When BaMg2O3 in Immm, No. 71 is calculated with DD-r²SCANH, the calculated band gap E_g is 5.88 eV.
When La2SiCl2 in P-3m1, No. 164 is calculated with HSE06 hybrid DFT, the calculated band gap E_g is 0.69 eV.
When Na2UGeO6 in P4_2/m, No. 84 is calculated with HSE06 hybrid DFT, the calculated band gap E_g is 4.43 eV.
When BeMg2O3 in Imm2, No. 44 is calculated with r²SCAN+D3(BJ)-ATM, the calculated band gap E_g is 4.95 eV.